Sn2ZnO5 in No. 63
functional: DFT-PBE
unit cell volume: 436.0 Å³
number of atoms in the cell: 32

HfInYTe5 in No. 1
functional: r2SCAN+rVV10
unit cell volume: 2199 Å³
number of formula units Z: 8